r²SCAN run on Ba2AcNbO6 in P2_1, #4 finished: unit cell volume (Z = 2) = 337.4 Å³
PET-MAD-S 1.6 (machine-learned potential) run on In3P2Sb in P3m1, #156 finished: unit cell volume = 171.4 Å³, number of formula units Z = 1, volume per atom = 28.57 Å³
r2SCAN+U run on Ni2Mn3V(PO4)6 in P1, #1 finished: unit cell volume (36 atoms) = 420.8 Å³
r2SCAN+U run on MgNi2MnO4 in P2, #3 finished: unit cell volume (Z = 2) = 153.8 Å³
MACE-MPA-0 (machine-learned potential) run on CdZn5O6 in Cm, #8 finished: unit cell volume (Z = 2) = 314.3 Å³, volume per atom = 13.10 Å³
SevenNet-l3i5 (machine-learned potential) run on CsCu5Se3 in Pmma, #51 finished: unit cell volume = 376.2 Å³, number of atoms in the cell = 18
GGA-PBE run on CoVN2 in R-3m, #166 finished: unit cell volume (hexagonal axes) = 102.0 Å³, number of formula units Z = 3
GFN1-xTB (tight binding) run on In3AuP4 in Pmmm, #47 (remark: doubtful: it relaxed to a cell whose proportions differ from the given one's by over 8%) finished: unit cell volume (8 atoms) = 153.8 Å³